Pt$_2$MnHf (space group P4/mmm)
functional: r2SCAN meta-GGA
states at the Fermi level per eV per atom of its element (Hf 5d): 0.56
states at the Fermi level per eV per atom of its element (Mn 3d): 0.41
states at the Fermi level per eV per atom of its element (Pt 5d): 0.16